When Hf4BN2 (Cmcm) is calculated with r2SCAN meta-GGA (remark: metallic, and in good metals electrons carry most of the heat), the carrier thermal conductivity at 300 K according to the Wiedemann–Franz law is 15 W/mK, the ratio of bulk to shear moduli (K/G) is 1.68, the P-wave velocity V_P is 5.47 km s⁻¹, the transverse wave speed c_T is 3.15 km s⁻¹, the average speed of sound is 3.50 km s⁻¹, the Debye temperature is 436 K and the κ_min is 1.1 W/mK.
When Be substituting for Al (next to 3 C) in Al8C3N4 (R-3m) (1 in 24) is calculated with DFT (PBEsol), the energy of substitution is 0.91 eV.
When CsSrBi (P4/nmm) is calculated with r2SCAN+rVV10 shifted to the HSE06 gap, the calculated absorption onset energy minus bandgap is 0.38 eV, the direct absorption edge (α = 10 μm⁻¹) is 2.19 eV, the absorption coefficient at 589 nm from direct transitions is 5.3 per μm and the ideal solar conversion efficiency of a 0.5 micron thick PV cell without phonon-assisted absorption is 20.3 %.
We ran DD-RSH-CAM on O_i in alpha-aluminum phosphate and found that its (+1/0) defect level above the top of the valence band is 3.53 eV, its (+1/0) defect level below the bottom of the conduction band is 7.39 eV, its (0/−1) defect level above the top of the valence band is 6.30 eV, its (0/−1) defect level below the bottom of the conduction band is 4.63 eV, its (−1/−2) defect level above the top of the valence band is 6.50 eV and its (−1/−2) defect level below the bottom of the conduction band is 4.43 eV.
We ran r2SCAN+rVV10 on a sheet of MnSnS4 (P2/m) (2 layers) and found that its surface EA is 6.39 eV.
When Ca2Ag3 (R-3m) is calculated with r2SCAN meta-GGA, the Bader partial charge averaged over Ca sites is 1.37 e and the Bader partial charge averaged over Ag sites is -0.92 e.
When hafnium oxide (C2/m) is calculated with HSE06 hybrid DFT, the calculated smallest valence-to-conduction band separation at the same k-point is 6.57 eV, the calculated E_g (with SOC) is 6.18 eV and the calculated lowest direct bandgap including spin-orbit interaction is 6.57 eV. In the lab, HfO2 (phase not stated) shows a smallest direct gap of 5.9 eV and a band gap of 5.6 eV.
When BaFe2SnO6 (P4/mmm) is calculated with r2SCAN+SOC, the maximum spin magnetic moment on a single atom is 3.402 μ_B and the magnitude of the largest atomic orbital magnetic moment is 0.019 μ_B.
When Ag2Zn3 (I4/mmm) is calculated with r2SCAN meta-GGA, the per-atom electron population of the occupied Ag(4d) states is 9.9, the normalized first moment of the occupied Ag 4d projected density of states about E_F is -5.48 eV, the per-atom electron population of the occupied Zn(3d) states is 10 and the normalized first moment of the occupied Zn 3d projected density of states about E_F is -7.92 eV.
When Ti4GeAs7 (Pm) is calculated with r2SCAN meta-GGA, the E_form is -0.67 eV per atom.
When Dy2CuGe4O12 (P-1) is calculated with HSE06 hybrid DFT (remark: 4f moments left out), the maximum absolute site-projected moment within Cu spheres is 0.77 μ_B.
When ZnGaAsS (R3m) (temperature: 300, mass of: Ga, mass: 27.0) is calculated with Boltzmann equation in r2SCAN, with Ga's mass set to 27, the share of κ_lat due to interband phonon tunnelling at 300 K (r2SCAN, Boltzmann equation, mass substitution on one element) is 0.48 %, the r2SCAN BTE 4ph share of heat-carrying phonon scattering at T = 300 K with mass substitution on one element is 10.9 %, the mean free path above which phonons carry half of the heat at 300 K (Boltzmann transport equation, r²SCAN, altered mass for one element) is 223.5 nm, the κ_L along a at 300 K (BTE, r2SCAN, one element's mass modified) is 20.59 W/mK, the r2SCAN lattice thermal conductivity κ_lat in the b direction at 300 K from the Boltzmann transport equation with one element's mass altered is 20.59 W/mK and the c-axis lattice thermal conductivity at 300 K from the Boltzmann transport equation in r2SCAN with the atomic mass of one element altered is 19.54 W/mK.
We ran r2SCAN meta-GGA on Ba8In6O17 (C2/m) and found that its formation energy relative to the convex hull is 80 meV atom⁻¹, its cohesive energy (E_coh) is 4.85 eV per atom and its theoretical density is 6.22 g cm⁻³.
We ran r2SCAN meta-GGA on Cl_i in Sc3GeN2 (P63/mmc) (remark: with one Ge atom pushed out of its site, with the framework broken) and found that its Cl binding energy (one added atom) is -0.66 eV.
We ran rVV10 on Tl2Al2SeTe3 (P3m1) and found that its minimum optical phonon frequency ω_min at the Γ point (imaginary modes negative) is 15.64 1/cm.
When interstitial Li diffusion in tungsten diselenide (bulk 2H, q=+1) is calculated with RPA+ on HSE06's orbitals (remark: this method missed its lab check), the E_mig (within the (0 0 1) plane) is 0.53 eV.
We ran r2SCAN+rVV10 shifted to the HSE06 gap on KAuNpSe3 (Cmcm) and found that its calculated absorption onset energy minus bandgap is 0.44 eV, its direct absorption edge (α = 10 μm⁻¹) is 2.01 eV, its absorption coefficient at 589 nm from direct transitions is 14 per μm and its ideal solar conversion efficiency of a 0.5 micron thick PV cell without phonon-assisted absorption is 19.2 %.
When a tetragonal AlInAs2(100) [zincblende (110)]/tetragonal AlInP2(100) [zincblende (110)] stack is calculated with r2SCAN+rVV10, the work per unit area to separate the interface into two free surfaces is 2.08 J/m², the d_min (film–substrate) is 2.37 angstrom and the interface dipole is -0.0475 eV.
When p-type conduction in WAl5 (P6322) is calculated with r2SCAN+SOC (remark: The undoped crystal's own electrons and holes change the coefficient by 10 μV/K or more up to 10²¹ per cm³ at 300 K, up to 10²¹ at 600 K and up to 10²¹ at 900 K, and the second set's often at heavier doping and lower temperature too. Those values, of which some even have their sign reversed, hang on the overlap, and on giving electrons and holes the same relaxation time. HSE06 gives these bands no gap), the thermoelectric power (TEP) at 300 K with doping of 1e+18 per cubic centimetre is -1 μV/K, the thermoelectric power (TEP) at 300 K with doping of 1e+19 per cubic centimetre is -1 μV/K and the thermoelectric power (TEP) at 300 K with doping of 1e+20 per cubic centimetre is -1 μV/K.
When MnPtCuGa (F-43m) is calculated with r2SCAN meta-GGA, the unscreened free-electron (Drude) plasma energy is 6.81 eV, the lowest plasmon frequency is 14.71 eV, the quasi-static Q_LSPR (−ε_1/ε_2) at 633 nm is 0.19, the fraction of incident sunlight absorbed by an opaque specimen is 39 %, the visible transmittance T_vis at a film thickness of 10 nm is 39 % and the average interband ε₂ between 800 and 2500 nm is 12.
We ran r2SCAN+rVV10 with HSE06 band edges on a rhombohedral B13C2(01-12)/tetragonal BaSrTi2O6(100) [perovskite (110)] Schottky contact (remark: this method failed a lab check: a barrier's change between two metals on one substrate) and found that its Schottky barrier height for electrons is 0.0722 eV and its Schottky barrier height for holes is 3.23 eV.
We ran r2SCAN+rVV10 on a (001) slab of Ag2CdSiTe3Se (Cm) and found that its γ_surf is 0.35 J/m².
When FrK2PtO2 (Pnnm) is calculated with r2SCAN meta-GGA, the formation energy relative to the convex hull is 0.0 meV atom⁻¹, the theoretical density is 5.83 g cm⁻³ and the formation energy per atom including spin-orbit coupling is -1.077 eV per atom.
We ran r2SCAN meta-GGA on Mg4RhPt2Au (R-3m) and found that its ε″ (interband, 3 eV) is 7.5 and its ε″ (interband, 5 eV) is 3.9.